Computed values

* Cu2CrSe4 (copper chromium selenide) (#40): rev-vdW-DF2 unit cell volume (Z = 4) 597.0 Å³
* Nb-V-W compound NbVW (#164): HSE06 unit cell volume (6 atoms) 93.11 Å³
* Hf6TiC7 (hafnium titanium carbide) (#166): PBEsol unit cell volume (hexagonal axes, Z = 3) 502.5 Å³, volume per atom 11.96 Å³
* chalcopyrite copper indium telluride: PET-OMat-S (machine-learned potential) unit cell volume (16 atoms) 498.7 Å³
* KReF6 (potassium rhenium fluoride) (#225): SCAN+rVV10 unit cell volume (Z = 4) 719.0 Å³
* B2 YPd: r2SCAN unit cell volume (Z = 1) 42.90 Å³
* TlCdI3 (thallium cadmium triiodide) (#62): r2SCAN+rVV10 unit cell volume (20 atoms) 719.2 Å³, volume per atom 35.96 Å³
* Nb2CN (P4/mmm): PET-OMAD-S (machine-learned potential) unit cell volume (Z = 1) 43.00 Å³
* Mg3CaO4 (magnesium calcium oxide) (#47): PBEsol unit cell volume 84.05 Å³, number of atoms in the cell 8, volume per atom 10.51 Å³
* V2MoTe6 (P-1): rVV10 unit cell volume (18 atoms) 472.7 Å³, volume per atom 26.26 Å³
* La-Zn compound LaZn5 (#191): r2SCAN unit cell volume (Z = 1) 107.1 Å³
* wurtzite zinc telluride: SCAN+rVV10 unit cell volume (4 atoms) 111.3 Å³, volume per atom 27.83 Å³
* Cu3O (P6322): LDA unit cell volume 84.90 Å³, number of formula units Z 2, volume per atom 10.61 Å³
* Al2GeSe (#33): HSE06 unit cell volume (16 atoms) 380.5 Å³
* BaPBiO6 (#149): PET-MAD-S 1.6+D3(BJ) (machine-learned potential) unit cell volume 130.4 Å³, number of atoms in the cell 9, volume per atom 14.49 Å³
* kyanite-type Al2GeO5: HSE06 unit cell volume (Z = 4) 309.4 Å³